First-principles data

Crystal  Symmetry  Functional  Result
Ti2NbMo2  I4/mmm  r2SCAN  unit-cell volume 165.5 Å³; number of formula units Z 2
ThAlGe  P63/mmc  PBEsol  unit-cell volume (Z = 2) 130.9 Å³
AlNbO4  Pnc2  r2SCAN+D3(BJ)-ATM  unit-cell volume (Z = 2) 120.4 Å³
TaCuGe  P4/nmm  SevenNet-l3i5 (machine-learned potential)  unit-cell volume (Z = 2) 89.56 Å³